First-principles data

* Ti3Cu2In3 (space group #189): HISS (remark: doubtful) cell volume (8 atoms) 140.9 Å³
* MgZnSe2 (space group #122): r²SCAN cell volume 390.7 Å³, number of formula units Z 4